{"formula": "AlCuRu", "sg": "P4/nmm, no. 129", "case": "cell parameters taken from FeCuAl", "xc": "PBEsol", "lowest Γ-point phonon frequency excluding acoustic modes (imaginary reported as negative) [cm⁻¹]": 141.1}
{"formula": "Ru3Ta", "sg": "P6_3/mmc, no. 194", "xc": "r2SCAN", "lowest Γ-point phonon frequency excluding acoustic modes (imaginary reported as negative) [cm⁻¹]": 48.28}